Simulation summary

Crystal; Space group; Functional; Result
ordered Mg0.75Zn0.25O; R-3m; r2SCAN+rVV10; "cell volume (hexagonal axes) 223.9 Å³; number of atoms in the cell 24"
K6Co2O5; P4_2/mnm; PBE+U; unit cell volume (26 atoms) 529.9 Å³
GeSSe; P3m1; PET-MAD-S 1.6+D3(BJ) (machine-learned potential); "cell volume 63.59 Å³; number of atoms in the cell 3"
Bi2CdS4; C2/m; r2SCAN meta-GGA; "unit-cell volume 704.2 Å³; number of formula units Z 4"
Zr3Si; Pm-3n; r2SCAN meta-GGA; "unit cell volume 160.7 Å³; number of atoms in the cell 8; volume per atom 20.09 Å³"
VNb2; Cmmm; r2SCAN meta-GGA; "unit cell volume 198.2 Å³; number of formula units Z 4; volume per atom 16.52 Å³"
CuAg5; Cmmm; EAM (force field); unit cell volume (Z = 2) 196.5 Å³
Ca4Fe3O9; Cm; r2SCAN meta-GGA; "unit cell volume 761.6 Å³; number of atoms in the cell 64; volume per atom 11.90 Å³"
Ti5CuP3; Amm2; r2SCAN meta-GGA; unit cell volume (Z = 2) 253.6 Å³
Sc4TiTaMo4C10; R-3m; r2SCAN meta-GGA; "conventional cell volume (hexagonal axes) 660.0 Å³; number of formula units Z 3; volume per atom 11.00 Å³"
titanium monosulfide (TiS); P-6m2; r2SCAN meta-GGA; "cell volume V (2 atoms) 29.72 Å³; volume per atom 14.86 Å³"
Y2Au4In3; P-3m1; DFT (PBEsol); "unit cell volume (Z = 1) 189.2 Å³; volume per atom 21.02 Å³"